First-principles data

Q: What does r2SCAN+rVV10 give for Hg$_{2}$GeSiSb$_{4}$ (I$\bar{4}$, #82)?
A: The total spin moment per formula unit is 0.00 μB.

Task: estimate the r2SCAN meta-GGA result for InMn$_{6}$Nb$_{2}$Ti$_{4}$ (R$\bar{3}$m, #166).
Answer: total spin moment per formula unit 2.21 μB

Task: estimate the DFT (PBEsol) result for Pt$_{6}$V$_{2}$B (Fm$\bar{3}$m, #225) (remark: another spin order may be lower).
Answer: total spin moment per formula unit 4.97 μB

Q: What does HSE06 hybrid DFT give for Ga27Sb26N (P1)?
A: The total spin moment per formula unit is 0.00 μB.

Task: estimate the HSE06 hybrid DFT result for MoSn$_{2}$S$_{2}$Se$_{4}$ (P$\bar{3}$m1, #164) (remark: another spin order may be lower).
Answer: total spin moment per formula unit 2.00 μB

Q: What does DFT (PBEsol) give for AuCuCo$_{6}$ (P2/m, #10) (remark: another spin order may be lower)?
A: The total spin moment per formula unit is 9.82 μB.

Q: What does r2SCAN meta-GGA give for γ′-PtFe$_{3}$N?
A: The total spin moment per formula unit is 8.73 μB.

Task: estimate the r2SCAN meta-GGA result for MgIn3 (Pm-3m).
Answer: total spin moment per formula unit 0.00 μB